DFT results

r2SCAN+U+rVV10 run on CrF5 (space group Pnma, no. 62) finished: calculated Eg (direct) = 1.06 eV
r2SCAN+rVV10 with HSE06 band edges run on Sb2Se3 (100)/RuSi (110) finished: band offset VBM(film) − VBM(substrate) = -0.45 eV, band offset CBM(film) − CBM(substrate) = 0.19 eV
r2SCAN run on ZnSnO3 (space group R-3c, no. 167) (remark: has imaginary modes) finished: optical dielectric constant = 4.32, real part of the refractive index = 2.08, birefringence magnitude = 0.050, normal-incidence reflectivity from ε∞ = 0.123, high-frequency polarizability α∞ = 7.15 Å³ per formula unit, highest polar LO phonon frequency = 710 cm⁻¹
optB86b-vdW run on YScAsSe (space group R3m, no. 160), neutral Se vacancy, 52-atom supercell, referenced to the pure elements (remark: doubtful: it includes the strain energy of another functional's geometry) finished: ΔEf = 4.6 eV
r2SCAN run on La2YAg2Al7 (space group R-3m, no. 166) finished: ε2^inter(3 eV) = 17, ε2^inter(5 eV) = 7.4
evGW0 from r2SCAN run on 2H-SiC finished: Eg^dir (evGW₀) = 5.50 eV; vs experiment: SiC (3C, F-43m): smallest direct gap 6.0 eV (298 K)
r2SCAN+U run on MnIrO4 (space group P2_1/c, no. 14) finished: formation enthalpy = -1.4 eV/atom
r2SCAN run on V6PdAl (space group Pm-3) finished: D(E) averaged from about 0.4 eV below to about 0.4 eV above EF = 1.263 states/eV per atom
r2SCAN+U run on Ba3Mn2WO9 (space group P-3m1, no. 164) finished: ⟨q_Bader⟩(Ba) = 1.59 e, ⟨q_Bader⟩(Mn) = 1.79 e, ⟨q_Bader⟩(W) = 3.14 e, ⟨q_Bader⟩(O) = -1.28 e
r2SCAN run on GdScO3 (space group P6_3/mmc, no. 194) finished: conduction-band effective mass parallel to the ab plane = 0.64 m₀
r2SCAN run on MgHF (space group I4_1md, no. 109) finished: cell volume per atom = 10 Å3/atom
r2SCAN run on MnFeAlSi (space group Pmmm) finished: ε2^inter(3 eV) = 16, ε2^inter(5 eV) = 11
r2SCAN+rVV10 with HSE06 band edges run on AlSb (110)/CoSb3 (110) finished: band offset VBM(film) − VBM(substrate) = -0.516 eV
PBEsol run on Heusler TiFe2Sn (space group Fm-3m, no. 225), under +3.6% shear between [001] and [110] (remark: without LO-TO splitting) finished: highest optical phonon frequency at Γ = 279 cm⁻¹
r2SCAN run on Na3Ca2ReO6 (space group C2/m, no. 12) finished: magnetic moment = 0.0 Bohr magnetons per atom
r2SCAN+rVV10 run on CdBeTe2 (space group Pna2_1, no. 33), T/K = 300 finished: lattice thermal conductivity κL in the a direction = 5.3 W/m-K, lattice thermal conductivity κl in the b direction = 6.1 W/m-K, lattice part of the thermal conductivity along c = 6.0 W/m-K